DFT results

double perovskite Ba₂YUO₆; r²SCAN; calculated min. direct gap 1.99 eV
RbYCdN₂ (P222), +2.4% biaxial strain in the (100) plane, other dimensions held; GGA-PBEsol (remark: doubtful: the gap is so narrow that the bands may be inverted); hole conductivity effective mass (directional harmonic mean) 2.790 m_e
LiFeCr2O8 (P-4); r²SCAN; calculated min. direct gap 2.35 eV
Li₂MgS₂ (P3̄m1); r²SCAN; average volume per atom 16 A^3/atom
SrAgAs (P6₃/mmc); r²SCAN; D_calc 6.01 g/cm³; E_compound − E_competing phases -62 meV atom⁻¹; cohesive energy 3.43 eV atom⁻¹
TiNi₂Zr (Fm3̄m); LDA; average volume per atom 14 A^3/atom
LaNi₂Si₂ (I4/mmm); GGA-PBEsol; ΔHf -0.8 eV atom⁻¹
NaMgBi (Cmc2₁); r²SCAN; D_calc 5.09 g/cm³; E_compound − E_competing phases 44 meV atom⁻¹; cohesive energy 2.18 eV atom⁻¹
NaSn₂BS₆ (I4̄2d); r²SCAN; net magnetization 0.0 μB per atom
HfO2: the (−111) surface of monoclinic HfO2 with 2 F and 1 H added, structure 1f0af3; PBEsol; relative energy (starting structure = 0) 0.06 eV
NbReSi (Ima2); r²SCAN; ΔHf -0.6 eV atom⁻¹
Na₃AlP₂ (Ibam); HSE; calculated electronic band gap 2.2 eV
KNaV2O6 (C2/c); HSE; calculated min. direct gap 4.87 eV
CaNi4P3 (P4/mmm); r²SCAN; shear modulus of elasticity 74 GPa; Young's modulus E 190 GPa
ScInO3 (R3c); HSE; calculated electronic band gap 4.4 eV
ZnOsO₄ (P2/c); MACE-MPA-0 (machine-learned potential); average volume per atom 11 A^3/atom
Zr₂TlC MAX phase; r²SCAN; ΔHf -0.8 eV atom⁻¹
Li5TiB4 (R-3m); r²SCAN; D_calc 1.56 g/cm³; E_compound − E_competing phases 15 meV atom⁻¹; cohesive energy 4.15 eV atom⁻¹; N(EF) 0.22 per eV per atom
CaTi₂N₃ (Immm); linear response in r2SCAN; λ 0.38
NaFe₄S₄ (Cmmm); r2SCAN+rVV10; largest site-resolved magnetic moment 3.07 μB; saturation magnetization 0.00 T; unsigned degree of spin polarisation at EF 0.0 %; FM stabilisation energy against the most favourable competing order -165 meV per magnetic atom
RbTaTeO₆ (Imma); HSE; calculated min. direct gap 4.56 eV
Mg₂₄Al₅ (I4̄3m); GGA-PBEsol; net magnetization 0.0 μB per atom
half-Heusler ScNiBi; r2SCAN+rVV10, averaged at 300 K; direction-averaged hole mass 0.38 m_e
YbHfO₃ (Pnma); GGA-PBE; ΔHf -3.3 eV atom⁻¹